{"compound": "cubic YScCu2", "space_group": "Fm-3m, #225", "method": "DFT (PBE)", "vt (polycrystal) [km/s]": 2.353, "elastic-constant Debye temperature TD [K]": 293.4}
{"compound": "SrCaW2O8", "space_group": "I-4", "method": "DFT (PBEsol)", "vt (polycrystal) [km/s]": 2.226, "elastic-constant Debye temperature TD [K]": 310.3, "hole effective mass (harmonic mean over directions) [m₀]": 2.251}
{"compound": "cubic NbV3Fe4Sb4", "space_group": "P-43m, #215", "method": "DFT (PBEsol)", "vt (polycrystal) [km/s]": 2.814, "elastic-constant Debye temperature TD [K]": 373.2}
{"compound": "B2SbP", "space_group": "P-4m2", "method": "PET-OMAD-S (machine-learned potential)", "vt (polycrystal) [km/s]": 4.255, "elastic-constant Debye temperature TD [K]": 576.2}
{"compound": "zinc-blende Sn0.5Si0.5", "method": "PET-OMAD-S (machine-learned potential)", "vt (polycrystal) [km/s]": 2.578, "elastic-constant Debye temperature TD [K]": 285.1}
{"compound": "ZnCdS2", "space_group": "P-4m2", "method": "PET-OMAD-S (machine-learned potential)", "vt (polycrystal) [km/s]": 2.303, "elastic-constant Debye temperature TD [K]": 275.3}
{"compound": "cooperite (platinum(II) sulfide)", "system": "uniaxial [001] strain of +1%", "method": "DFT (PBEsol)", "vt (polycrystal) [km/s]": 1.833, "elastic-constant Debye temperature TD [K]": 234.3}
{"compound": "tetragonal ordered Cs0.5Rb0.5Cl", "space_group": "P4/mmm, #123", "method": "PET-OMAD-S (machine-learned potential)", "vt (polycrystal) [km/s]": 1.522, "elastic-constant Debye temperature TD [K]": 149.9}
{"compound": "tetragonal ordered Sn0.25Si0.75", "space_group": "P-4m2, #115", "method": "DFT (PBEsol)", "vt (polycrystal) [km/s]": 3.560, "elastic-constant Debye temperature TD [K]": 412.2}
{"compound": "orthorhombic HfNbAl6", "space_group": "Cmmm, #65", "method": "PET-OMAD-S (machine-learned potential)", "vt (polycrystal) [km/s]": 3.950, "elastic-constant Debye temperature TD [K]": 511.8}
{"compound": "trigonal Y3CuAu2", "space_group": "P-3m1, #164", "method": "PET-OMAD-S (machine-learned potential)", "vt (polycrystal) [km/s]": 1.883, "elastic-constant Debye temperature TD [K]": 225.3}
{"compound": "tetragonal In2GaP3", "space_group": "I-4m2, #119", "method": "DFT (PBEsol)", "vt (polycrystal) [km/s]": 2.834, "elastic-constant Debye temperature TD [K]": 328.0}
{"compound": "Ta2MoB6", "space_group": "R-3m", "method": "DFT (PBEsol)", "vt (polycrystal) [km/s]": 4.235, "elastic-constant Debye temperature TD [K]": 675.0}
{"compound": "monoclinic ordered Mg3Sb1.5As0.5", "space_group": "Cm, #8", "method": "PET-OMAD-S (machine-learned potential)", "vt (polycrystal) [km/s]": 2.002, "elastic-constant Debye temperature TD [K]": 230.3}
{"compound": "cubic SnPb3Te4", "space_group": "Pm-3m, #221", "method": "WC", "vt (polycrystal) [km/s]": 1.922, "elastic-constant Debye temperature TD [K]": 197.4}
{"compound": "orthorhombic Si2CSn", "space_group": "Fmm2, #42", "system": "uniaxial [001] strain of +2%", "method": "DFT (PBEsol)", "vt (polycrystal) [km/s]": 3.555, "elastic-constant Debye temperature TD [K]": 443.3}